Simulation summary

Cu3NaS2 (P-42m) | HSE | unit-cell volume (Z = 2): 266.3 Å³
SnCd3SeTe3 (Amm2) | GGA-PBEsol | unit cell volume: 505.3 Å³ | number of formula units Z: 2
BaTi2O5 (Pnma) | r2SCAN+U | unit cell volume (Z = 4): 441.9 Å³ | volume per atom: 13.81 Å³
Pt2EuLaGe4 (Amm2) | r²SCAN | volume of the unit cell (Z = 2): 336.5 Å³
Zn4S2SeTe (Pm) | Stillinger-Weber (force field) | cell volume V: 183.1 Å³ | number of atoms in the cell: 8
GaAl2InO6 (R3) | PW91 | cell volume V (hexagonal axes): 299.6 Å³ | number of formula units Z: 3
Ir3Ru3W2 (Amm2) | r2SCAN+SOC | volume of the conventional unit cell (Z = 2): 227.4 Å³ | volume per atom: 14.21 Å³
Au5La (P6/mmm) | PET-OMat-S (machine-learned potential) | volume of the conventional unit cell: 129.1 Å³ | number of atoms in the cell: 6
Ga2Pd2La (P4/nmm) | GGA-PBE | unit-cell volume (Z = 2): 200.3 Å³
Sn6Ge5C (P3m1) | GFN1-xTB (tight binding) | volume of the unit cell (12 atoms): 303.8 Å³ | volume per atom: 25.32 Å³
K2MnGeBr6 (R-3) | r2SCAN+U+rVV10 | cell volume V (hexagonal axes): 907.8 Å³ | number of atoms in the cell: 30
PdHf2S6 (P-1) | SevenNet-0+D3(BJ) (machine-learned potential) (remark: doubtful: it relaxed to a cell whose proportions differ from the given one's by over 8%) | volume of the unit cell (Z = 1): 169.3 Å³